AlSr₃ (Cmcm) by r²SCAN → unit cell volume (Z = 4) 702.7 Å³
Hf2ZrSe3Te3 (P31m) by DFT-LDA → conventional cell volume (9 atoms) 231.2 Å³
PdNa₂H₄ (I4/mmm) by DFT-LDA → unit cell volume 169.0 Å³, number of atoms in the cell 14
Cd₃STe₂ (I4̄m2) by GGA-PBE → unit-cell volume (12 atoms) 387.3 Å³
Sr₆SeSTe₄ (C2/m) by r²SCAN → volume of the conventional unit cell 832.6 Å³, number of formula units Z 2
ordered Cd₀.₅Zn₀.₅Se (P3m1) by PBE+D3(BJ) → unit cell volume (4 atoms) 101.6 Å³
ordered Cd₀.₅Zn₀.₅SiO₃ (R3) by PET-OMat-S (machine-learned potential) → unit cell volume (hexagonal axes, 30 atoms) 320.5 Å³, volume per atom 10.68 Å³
Sb₂SSeTe (R3m) by PET-MAD-S 1.6+D3(BJ) (machine-learned potential) → cell volume V (hexagonal axes) 416.7 Å³, number of formula units Z 3
CuNiPtFe (I4̄m2) by MACE-MPA-0 (machine-learned potential) → unit cell volume 102.2 Å³, number of formula units Z 2
WMoS3Se (Cm) by PBE+D3(BJ) → conventional cell volume (24 atoms) 428.3 Å³
SnInTeI (Pmn2₁) by vdW-DF3-opt2 → unit cell volume 271.2 Å³, number of atoms in the cell 8, volume per atom 33.90 Å³
K2NiF4-type Rb2ZnF4 (I4/mmm) by r²SCAN → volume of the conventional unit cell (Z = 2) 233.4 Å³, volume per atom 16.67 Å³
PtBe₁₂ (I4/mmm) by GGA-PBE → cell volume (26 atoms) 219.6 Å³, volume per atom 8.445 Å³
PdPtRb₄F₁₂ (R3̄m) by GGA-PBE → unit cell volume (hexagonal axes, 54 atoms) 1031 Å³, volume per atom 19.09 Å³
La3Cu4Sn4 (Immm) by r²SCAN → volume of the conventional unit cell (Z = 2) 503.8 Å³
IrRu₃Te₈ (P2/m) by r²SCAN → cell volume V 281.4 Å³, number of atoms in the cell 12, volume per atom 23.45 Å³